DFT results

formula & space group & method & remark & result \\
\hline
YMnAl & P4122 & r2SCAN & - & unit-cell volume 240.5 Å³; number of formula units Z 4 \\
Ti2TaNbNi2Ge10 & I4/mmm & SevenNet-l3i5 (machine-learned potential) & - & unit-cell volume 526.5 Å³; number of formula units Z 2 \\
AlP & P-6m2 & r2SCAN & - & unit-cell volume 33.13 Å³; number of atoms in the cell 2 \\
Sr4V2O4(Se2O5)(SeO3)4 & Fdd2 & r²SCAN+D3 & - & unit-cell volume (264 atoms) 3857 Å³ \\
La2TaO5(OH) & P21 & HSE06 & - & unit-cell volume (20 atoms) 277.8 Å³ \\
AgTl2AlF6 & Fm-3m & HSE06 & - & unit-cell volume 634.2 Å³; number of atoms in the cell 40; volume per atom 15.85 Å³ \\
V6Pd3Ni2Ag & C2/m & MACE-MPA-0 (machine-learned potential) & - & unit-cell volume 329.0 Å³; number of atoms in the cell 24 \\
RbMgSbI6 & P312 & PET-OMat-S (machine-learned potential) & - & unit-cell volume (9 atoms) 431.5 Å³ \\
Co2B & I4/mcm & r2SCAN & - & unit-cell volume (12 atoms) 103.2 Å³ \\
Pd4NiPt4 & I4/mmm & r2SCAN & doubtful & unit-cell volume (18 atoms) 264.8 Å³ \\
MnV2F12 & R-3 & r²SCAN+U+rVV10 & - & unit-cell volume (hexagonal axes, Z = 3) 551.7 Å³ \\
Hf2CoSi2 & C2/m & PBEsol & - & unit-cell volume (20 atoms) 305.1 Å³ \\